Simulation summary

C40 NbGe2 / r²SCAN / net magnetic moment 0.00 μB per formula unit
ScNi3Ga2 (space group C2/m) / r²SCAN / net magnetic moment 0.00 μB per formula unit
SrZr2N3 (space group P-3m1, No. 164) / r²SCAN+rVV10 / net magnetic moment 0.00 μB per formula unit
Cr2MnPt3Ni2 (space group Cmmm, No. 65) / LDA (VWN) (remark: not the ground state) / net magnetic moment 7.41 μB per formula unit
Cu4AsO8 (space group R3m, No. 160) / r²SCAN / net magnetic moment 0.00 μB per formula unit
CeCuOTe (space group P4/nmm) / PBEsol (remark: another spin order may be lower) / net magnetic moment 1.00 μB per formula unit
ScFeO3 (space group Cc, No. 9) / r²SCAN / net magnetic moment 0.00 μB per formula unit
NiPt (space group P-6m2, No. 187) / r²SCAN / net magnetic moment 1.19 μB per formula unit
MnFe6Co (space group P4/mmm, No. 123) / PBEsol (remark: other calculations of this phase find no net moment) / net magnetic moment 16.49 μB per formula unit
SbAsF8 (space group P1) / r²SCAN+D4 / net magnetic moment 0.00 μB per formula unit
MnFe8Pt (space group Cmmm, No. 65) / r²SCAN (remark: another spin order may be lower) / net magnetic moment 25.07 μB per formula unit
KBaUO4 (space group I4mm, No. 107) / r²SCAN+U / net magnetic moment 0.00 μB per formula unit
theta-Al2O3 (space group C2/m, No. 12) / HSE06 / net magnetic moment 0.00 μB per formula unit
Rh4Sn3As (space group Pm) / r²SCAN / net magnetic moment 0.00 μB per formula unit
CoZn3 (space group P42/mnm) / WC / net magnetic moment 0.00 μB per formula unit
cubic double perovskite Ba2CaMoO6 / r²SCAN / net magnetic moment 0.00 μB per formula unit